Simulation summary

Sr2YSbO6 in P21/c, Sr on Y's site
functional: r²SCAN with HSE06 band edges
acceptor level (-1/0) above Ev: 1.16 eV
acceptor level (-1/0) below Ec: 4.62 eV

orthorhombic SrSnO3 in Pnma, (100) surface, ending in O over SrSnO, from the bulk band edges
functional: r2SCAN
surface electron affinity: 4.21 eV

BaYCuTeSe2 in Cmcm
functional: r²SCAN+rVV10
Ba 5p electron count per atom (filled states): 6.0
occupied Ba 5p band center relative to the valence band maximum: -13.48 eV
Y 4d electron count per atom (filled states): 1.9
Cu 3d electron count per atom (filled states): 9.8
occupied Cu 3d band center relative to the valence band maximum: -2.14 eV
Te 5s electron count per atom (filled states): 1.7

hafnium sulfide (HfS2) in R-3m, positive charge carriers (holes)
functional: r²SCAN + spin-orbit coupling
remark: The undoped crystal's own electrons and holes change the coefficient by 10 μV/K or more up to 10¹⁸ per cm³ at 900 K, and the second set's often at heavier doping and lower temperature too. Those values hang on the gap, and on giving electrons and holes the same relaxation time. r2SCAN usually makes a gap too narrow. HSE06 gives these bands a gap of 1.75 eV
Seebeck coefficient S at T = 900 K and doping concentration 1e+18 cm⁻³: 695 μV/K
Seebeck coefficient S at T = 900 K and doping concentration 1e+19 cm⁻³: 529 μV/K
Seebeck coefficient S at T = 900 K and doping concentration 1e+20 cm⁻³: 332 μV/K
Seebeck coefficient S at T = 900 K and doping concentration 1e+21 cm⁻³: 146 μV/K

Rb2ZrI3Br3 in R3m, 1 + 1 superlattice
functional: HSE06
volume: 41.4 A^3/atom

zinc germanide (ZnGe) in Cmc21
functional: r2SCAN
remark: doubtful
density of electronic states g(E) within roughly 0.2 eV on either side of the Fermi level: 0.313 states/eV per atom

Ba5(AsO4)3Cl in P63/m
functional: r2SCAN
average phonon frequency of the Ba atoms: 99 1/cm
average phonon frequency of the As atoms: 325 1/cm
average phonon frequency of the O atoms: 414 1/cm
average phonon frequency of the Cl atoms: 143 1/cm

wurtzite GaN, F interstitial paired with a Ge atom occupying a Ga lattice site
functional: r2SCAN
metastable double donor level (+1/+2) above Ev: -0.46 eV
metastable donor level (0/+1) above Ev: -0.34 eV

scandium yttrium aluminum nitride (ScYAl2N4) in P2/m
functional: MACE-MPA-0+D3(BJ) (machine-learned potential)
frequency of the lowest Γ-point optical mode (negative values denote imaginary frequencies): 120.2 1/cm

Zr2MoAl3 intermetallic in R-3m
functional: r2SCAN
unscreened Drude plasma energy: 3.58 eV
minimum Drude plasma frequency over polarization directions: 3.00 eV
lowest plasmon energy: 16.95 eV
plasmonic FOM (−Re ε/Im ε) at 633 nm: 0.07
solar-weighted absorptance of an optically thick sample: 42 %
visible light transmittance of a 10 nm film: 26 %

R-3m NaYS2(0001) on R3m GeTe(11-20)
functional: r²SCAN+rVV10 with HSE06 band edges
CBO (NaYS2 − GeTe): 2.58 eV

Pt3In2 intermetallic in P63/mmc, (10-11) surface plane, top layer PtIn, then Pt3In2
functional: r2SCAN
workfunction: 4.63 eV

CmClF2 in Cmcm
functional: r2SCAN
mh* along c: 1.7 m₀
a-axis hole mass mh,a: 9.5 m₀
b-axis hole mass mh,b: 20 m₀

magnesium copper germanide (MgCu2Ge) in Cmcm
functional: r2SCAN
electric field gradient Vzz at Mg: 0.61 ×10²¹ V/m²
electric field gradient asymmetry η at the magnesium nucleus: 0.37
magnitude of the Mg quadrupole coupling constant: 2.93 MHz
position of the highest-frequency peak in the magnesium NQR spectrum: 0.857 MHz
electric field gradient Vzz at Cu: -2.21 ×10²¹ V/m²
electric field gradient asymmetry η at the copper nucleus: 0.08

WVS3Se in P3m1
functional: HSE06+D3(BJ)
density of electronic states g(E) within roughly 0.2 eV on either side of the Fermi level: 0.069 states/eV per atom
spin polarization near the Fermi level: 19.63 %
shear modulus (VRH average): 48.80 GPa
polycrystalline Young's modulus (Hill): 117.6 GPa
elastic stiffness coefficient c11: 216.6 GPa
elastic stiffness coefficient c12: 34.44 GPa

Ta5Mo4Mn intermetallic in P4/mmm
functional: PBEsol + spin-orbit coupling
maximum phonon energy: 34 meV

C26H24CoN2O12 in P-1
functional: r²SCAN+rVV10
total magnetic moment per atom: 0.05 Bohr magnetons per atom

barium gold arsenide (Ba2AuAs2) in C2/m
functional: r²SCAN+rVV10
reflectance (λ = 450 nm): 41 %
reflectance (λ = 550 nm): 39 %
reflectance (λ = 633 nm): 40 %
reflectance (λ = 650 nm): 40 %

MgNiP2O7 in P21/c
functional: HSE06
computed smallest direct gap: 5.76 eV

Pt10CoNi intermetallic in P2/m
functional: PBEsol
remark: not the ground state
formation energy from the elements: 0.04 eV atom⁻¹

Ge5Si11 in Cm
functional: r2SCAN
b-axis hole mass mh,b: 0.19 m₀
hole effective mass at 13° from the normal to the ab plane: 0.31 m₀
hole band mass in a direction inclined at 13° to [100]: 0.52 m₀

vanadium iron silicide (V2FeSi) in Ama2
functional: r2SCAN
crystal density: 6.40 g cm⁻³
signed distance to the hull of all other phases (positive above): 49 meV/atom
total density of states (TDOS) at EF: 0.67 per eV per atom

thallium nickel oxide (TlNi3O6) in C2/m
functional: r²SCAN+U
shortest Ni–O distance: 1.86 Å
shortest Tl–O distance: 2.15 Å

lead zirconium titanium oxide (Pb2ZrTiO6) in P4/mmm
functional: AM05+U
directionally averaged hole effective mass (harmonic mean): 0.449 m₀

gallium sulfide (Ga2S3) in Imm2, neutral S-site vacancy, site 2a at 0 0 0.24, S-rich
functional: r2SCAN
energy of formation with atoms fixed at their unrelaxed positions: 2.69 eV
net magnetic moment change Δμ: 0.0 μB

LiGaAs2O7 in C2, (001) surface, ending in half a plane of LiGa over O, from the bulk band edges
functional: HSE06
surface electron affinity: 4.73 eV

Sn2Ge3SiC2 in Pm
functional: r2SCAN
formation energy from the elements: 0.60 eV atom⁻¹

(001)-oriented Ba3Er2O5Br2 surface in I4/mmm
functional: r2SCAN
remark: 4f levels left out
E_vac − E_CBM (semilocal DFT): 1.95 eV
semilocal ionisation potential IP = E_vac − EV: 6.22 eV

La3YSb4 in Cmmm, neutral O interstitial, 32-atom cell
functional: PBEsol
density of electronic states g(E) within roughly 0.4 eV on either side of the Fermi level: 0.207 states/eV per atom

PdZnC4N4 in P42/mcm, at 3 GPa
functional: PBEsol
directionally averaged hole effective mass (harmonic mean): 6.269 m₀

Mg2WFe intermetallic in P4/nmm
functional: r2SCAN
volume: 18.2 A^3/atom

barium silicide (BaSi) in Cmcm, positive charge carriers (holes)
functional: r²SCAN + spin-orbit coupling
remark: The undoped crystal's own electrons and holes change the coefficient by 10 μV/K or more up to 10²⁰ per cm³ at 300 K, up to 10²⁰ at 600 K and up to 10²¹ at 900 K, and the second set's often at heavier doping and lower temperature too. Those values, of which some even have their sign reversed, hang on the overlap, and on giving electrons and holes the same relaxation time. r2SCAN can close a real gap. HSE06 gives these bands no gap
Seebeck coefficient S at T = 300 K and doping concentration 1e+18 cm⁻³: -3 μV/K
Seebeck coefficient S at T = 300 K and doping concentration 1e+19 cm⁻³: -3 μV/K
Seebeck coefficient S at T = 300 K and doping concentration 1e+20 cm⁻³: -2 μV/K
Seebeck coefficient S at T = 300 K and doping concentration 1e+21 cm⁻³: 13 μV/K